| Compound | Symmetry | Functional | V_zz at the Te nucleus [×10²¹ V/m²] | Te-site field-gradient asymmetry parameter |
|---|---|---|---|---|
| CuSbAsTe | R-3m | r2SCAN+rVV10 | -6.15 | 0.00 |